Calculated properties

When In6AsP2Sb3 [P31m] is calculated with r2SCAN meta-GGA, the cell volume is 369.6 Å³ and the number of formula units Z is 1. We ran DFT (PBE) on CeS [Fm-3m] and found that its volume of the conventional unit cell (8 atoms) is 183.8 Å³ and its volume per atom is 22.98 Å³. We ran DFT (PBE) on Ag (silver) [I4/mmm, no. 139] and found that its volume of the conventional unit cell is 35.92 Å³ and its number of atoms in the cell is 2. We ran DFT (PBEsol) on KH2OCl [Pmma] and found that its unit cell volume (Z = 2) is 180.7 Å³. When VZn2N3 [Cmc2_1, no. 36] is calculated with r²SCAN+rVV10, the cell volume (24 atoms) is 272.9 Å³ and the volume per atom is 11.37 Å³. We ran r2SCAN meta-GGA on beta-ZrSi [Cmcm] and found that its conventional cell volume is 141.0 Å³, its number of atoms in the cell is 8 and its volume per atom is 17.62 Å³. When Zr6Si2Al [P-62m, no. 189] is calculated with PET-OMAD-S (machine-learned potential), the unit cell volume is 177.7 Å³ and the number of formula units Z is 1. We ran r2SCAN meta-GGA on ZnAg6Gd [Fm-3m, no. 225] and found that its cell volume (Z = 4) is 593.6 Å³.